Simulation summary

Compound	Symmetry	Method	Remark	Formation enthalpy [eV atom⁻¹]	observed
zabuyelite (Li2CO3)	C2/c	DFT-r2SCAN	-	-2.02	formation enthalpy -1219 kJ/mol (298 K)
ZnSn2O5	Cmcm	DFT-r2SCAN	-	-1.73	-
Y6Sb3AsSe2	C2	optB88-vdW	doubtful: it includes the strain energy of another functional's geometry	-1.53	-
K3NpF8	I4/mmm	r2SCAN+U	-	-3.37	-
HfAg3	Pm-3m	SevenNet-0 (machine-learned potential)	-	0.02	-
Ta3C2	Cmcm	DFT (LDA)	doubtful: it includes the strain energy of another functional's geometry	-0.56	-
NiAuCu3In	P-6m2	WC	doubtful: it includes the strain energy of another functional's geometry	0.05	-
BaVO3	Pm-3m	DFT-r2SCAN	-	-2.96	-
scheelite-type NaNdMo2O8	-	DFT-r2SCAN	-	-2.61	-
LaYAgAl	P4mm	DFT (LDA)	doubtful: it includes the strain energy of another functional's geometry	-0.33	-
Mg3Ru	I4/mmm	PET-OMat-S (machine-learned potential)	-	0.03	-
Zr5Ti2In5	C2/m	DFT-r2SCAN	-	-0.29	-
RbNa2As	Fm-3m	vdW-DF3-opt1	-	-0.39	-
KSrCO3F	P-6m2	PBEsol+D3	doubtful: it includes the strain energy of another functional's geometry	-2.53	-
monoclinic Nd4Al2O9	-	DFT-r2SCAN	-	-3.57	-
MgSnPbTe3	Imm2	DFT (LDA)	doubtful: it includes the strain energy of another functional's geometry	-0.47	-
ScZrTiIn	P4/nmm	DFT-r2SCAN	-	-0.22	-
BaMn2F6	P-31m	DFT-HSE06	-	-3.31	-
Sn4SbTe2Se	P2/m	r2SCAN+rVV10	-	-0.22	-
Na2AcLuSe4	P2/m	r2SCAN+SOC	-	-1.93	-
YScAu4	C2/m	DFT-HSE06	-	-0.88	-
CaLaGa4	F-43m	r2SCAN+SOC	-	-0.55	-
Mn3Nb2O10	P42/mnm	r2SCAN+U	-	-2.42	-
RhSbTe	P213	DFT-r2SCAN	-	-0.56	-